DFT results

Calculations on NaHg2IO6 (space group R-3) with r2SCAN yield a nearest neighbours (I–O) of 1.89 Å, a nearest neighbours (Hg–O) of 2.22 Å and a nearest neighbours (Na–O) of 2.33 Å.
With r2SCAN+D3(BJ), we obtain for Mg2HgZnTe4 (space group Pmm2) (-0.8% biaxial strain in the (100) plane) (remark: without LO-TO splitting) a top optical phonon of 271 cm-1.